First-principles data

Calculations on electrons in monoclinic CaO4Sr (space group C2/m) with r2SCAN + SOC yield a highest power factor over relaxation time (300 K) of 27 ×10¹⁰ W/(m K² s), a highest power factor over relaxation time (600 K) of 55 ×10¹⁰ W/(m K² s) and a highest power factor over relaxation time (900 K) of 81 ×10¹⁰ W/(m K² s).
With HSE06 + SOC, we obtain for electrons in cubic lithium zinc antimonide a highest power factor over relaxation time (with a coefficient of at least 100 microvolt per K, 300 K) of 12 ×10¹⁰ W/(m K² s).
Calculations on electrons in scheelite-type neodymium arsenate with r2SCAN + SOC yield a highest power factor over relaxation time (300 K) of 24 ×10¹⁰ W/(m K² s), a highest power factor over relaxation time (600 K) of 56 ×10¹⁰ W/(m K² s) and a highest power factor over relaxation time (900 K) of 75 ×10¹⁰ W/(m K² s).
With HSE06 + SOC, we obtain for holes in trigonal magnesium orthosilicate (Mg2SiO4) (space group P-3m1) a highest power factor over relaxation time (300 K) of 6.7 ×10¹⁰ W/(m K² s), a highest power factor over relaxation time (600 K) of 13 ×10¹⁰ W/(m K² s) and a highest power factor over relaxation time (900 K) of 15 ×10¹⁰ W/(m K² s).
Calculations on electrons in triclinic BiO7Y3 (space group P-1) with HSE06 + SOC yield a highest power factor over relaxation time (300 K) of 3.3 ×10¹⁰ W/(m K² s), a highest power factor over relaxation time (600 K) of 8.3 ×10¹⁰ W/(m K² s) and a highest power factor over relaxation time (900 K) of 12 ×10¹⁰ W/(m K² s).
Calculations on electrons in Cu2CdGeTeS3 (space group Cm) with r2SCAN + SOC (remark: The undoped crystal's own electrons and holes change the coefficient by 10 μV/K or more up to 10¹⁸ per cm³ at 600 K and up to 10¹⁹ at 900 K, and the second set's often at heavier doping and lower temperature too. Those values hang on the gap, and on giving electrons and holes the same relaxation time. r2SCAN usually makes a gap too narrow. HSE06 gives these bands a gap of 1.17 eV) yield a highest power factor over relaxation time (with a coefficient of at least 100 microvolt per K, 300 K) of 1.3 ×10¹⁰ W/(m K² s), a highest power factor over relaxation time (with a coefficient of at least 100 microvolt per K, 600 K) of 6.5 ×10¹⁰ W/(m K² s) and a highest power factor over relaxation time (with a coefficient of at least 100 microvolt per K, 900 K) of 19 ×10¹⁰ W/(m K² s).
Calculations on electrons in double perovskite barium holmium niobate with r2SCAN + SOC yield a highest power factor over relaxation time (300 K) of 36 ×10¹⁰ W/(m K² s), a highest power factor over relaxation time (600 K) of 71 ×10¹⁰ W/(m K² s) and a highest power factor over relaxation time (900 K) of 100 ×10¹⁰ W/(m K² s).
With r2SCAN + SOC, we obtain for holes in orthorhombic Na2O3Pt (space group Fddd) a highest power factor over relaxation time (300 K) of 11 ×10¹⁰ W/(m K² s), a highest power factor over relaxation time (600 K) of 13 ×10¹⁰ W/(m K² s) and a highest power factor over relaxation time (900 K) of 12 ×10¹⁰ W/(m K² s).
Calculations on holes in cubic AlAs4In3 (space group P-43m) with HSE06 + SOC yield a highest power factor over relaxation time (with a coefficient of at least 100 microvolt per K, 300 K) of 7.3 ×10¹⁰ W/(m K² s) and a highest power factor over relaxation time (with a coefficient of at least 100 microvolt per K, 600 K) of 29 ×10¹⁰ W/(m K² s).
Calculations on holes in rhombohedral Bi2HfMgO6 (space group R3) with HSE06 + SOC yield a highest power factor over relaxation time (300 K) of 29 ×10¹⁰ W/(m K² s), a highest power factor over relaxation time (600 K) of 39 ×10¹⁰ W/(m K² s) and a highest power factor over relaxation time (900 K) of 39 ×10¹⁰ W/(m K² s).
Calculations on electrons in monoclinic S6Sb3Sc (space group P21/m) with HSE06 + SOC yield a highest power factor over relaxation time (300 K) of 5.6 ×10¹⁰ W/(m K² s), a highest power factor over relaxation time (600 K) of 10 ×10¹⁰ W/(m K² s) and a highest power factor over relaxation time (900 K) of 15 ×10¹⁰ W/(m K² s).
Calculations on holes in tetragonal Ca5FSb3 (space group I4/mcm) with r2SCAN + SOC (remark: The undoped crystal's own electrons and holes change the coefficient by 10 μV/K or more up to 10¹⁹ per cm³ at 900 K, and the second set's often at heavier doping and lower temperature too. Those values hang on the gap, and on giving electrons and holes the same relaxation time. r2SCAN usually makes a gap too narrow. HSE06 gives these bands a gap of 0.81 eV) yield a highest power factor over relaxation time (300 K) of 3.1 ×10¹⁰ W/(m K² s), a highest power factor over relaxation time (600 K) of 11 ×10¹⁰ W/(m K² s) and a highest power factor over relaxation time (900 K) of 20 ×10¹⁰ W/(m K² s).
Calculations on electrons in rhombohedral yttrium sulfate (Y2(SO4)3) (space group R-3c) with r2SCAN + SOC (remark: The electrons are so heavy that they may hop rather than move in bands, which the calculation assumes) yield a highest power factor over relaxation time (300 K) of 6.2 ×10¹⁰ W/(m K² s), a highest power factor over relaxation time (600 K) of 9.0 ×10¹⁰ W/(m K² s) and a highest power factor over relaxation time (900 K) of 11 ×10¹⁰ W/(m K² s).
With HSE06 + SOC, we obtain for electrons in cubic Ba2O6SbSc (space group Fm-3m) a highest power factor over relaxation time (300 K) of 9.4 ×10¹⁰ W/(m K² s), a highest power factor over relaxation time (600 K) of 27 ×10¹⁰ W/(m K² s) and a highest power factor over relaxation time (900 K) of 48 ×10¹⁰ W/(m K² s).
With r2SCAN + SOC, we obtain for holes in rhombohedral Mg4Se5Zn (space group R3m) a highest power factor over relaxation time (with a coefficient of at least 100 microvolt per K, 300 K) of 2.4 ×10¹⁰ W/(m K² s) and a highest power factor over relaxation time (with a coefficient of at least 100 microvolt per K, 600 K) of 8.4 ×10¹⁰ W/(m K² s).
With r2SCAN + SOC, we obtain for electrons in triclinic BiCuMo2O8 (space group P1) (remark: The undoped crystal's own electrons and holes change the coefficient by 10 μV/K or more up to 10¹⁸ per cm³ at 600 K and up to 10¹⁹ at 900 K, and the second set's often at heavier doping and lower temperature too. Those values hang on the gap, and on giving electrons and holes the same relaxation time. r2SCAN usually makes a gap too narrow. HSE06 gives these bands a gap of 1.65 eV) a highest power factor over relaxation time (300 K) of 22 ×10¹⁰ W/(m K² s), a highest power factor over relaxation time (600 K) of 36 ×10¹⁰ W/(m K² s) and a highest power factor over relaxation time (900 K) of 36 ×10¹⁰ W/(m K² s).